Simulation summary

| compound | space group | functional | result |
|---|---|---|---|
| SrGe₂As₂ | R3̄m, No. 166 | r²SCAN | cell volume (hexagonal axes) 361.1 Å³; number of atoms in the cell 15 |
| Mg₂Ir₂Zn₃ | C2/m, No. 12 | r²SCAN | unit cell volume (Z = 2) 205.2 Å³ |